DFT results

MgGeO2 (R-3m)
functional: LDA+U
theoretical smallest direct gap: 1.505 eV

Mn5Ir2PtTe2 (P4/nmm)
functional: r²SCAN
largest atomic moment: 3.98 μB
magnetisation: 0.00 T
size of the spin polarisation at Fermi level: 0.0 %
lead of parallel spins over the best other order: -235.1 meV per magnetic atom

ordered YTa0.5Nb0.5O4 (C2), biaxially strained by +2.4% in the (010) plane
functional: PBEsol
remark: doubtful
hole mass (harmonic mean over directions): 1.737 m_e
energy relative to the unstrained cell: 14.23 meV/atom

SnIr (P213)
functional: PBEsol
magnetic moment: 0.00 μB/atom